compound; space group; functional; result
yttrium rhodium selenide Y₄RhSe₃; No. 217; DFT (r2SCAN); magnetic moment 0.00 μB per formula unit
cerium rhodium germanide CeRhGe₂; No. 63; DFT (r2SCAN); total magnetization per formula unit 0.00 Bohr magnetons